r²SCAN+rVV10 gives CsNiTaTeSe2 (space group Cmcm) a magnetic moment of 0.00 μ_B/atom.
HSE gives Li2 O7 V3 (space group P1) a magnetic moment of 0.00 μ_B/atom.
HSE gives Ag1 Cu3 P8 (space group P-1) a magnetic moment of 0.00 μ_B/atom.
r²SCAN predicts that Cu1 Ge1 Mn1 (space group P4/nmm) has a magnetic moment of 0.00 μ_B/atom.